DFT results

Compound  Symmetry  Functional  States at Fermi level with spin-orbit coupling [per eV per atom]
DyBi (dysprosium bismuthide)  Fm-3m  r²SCAN+rVV10  0.15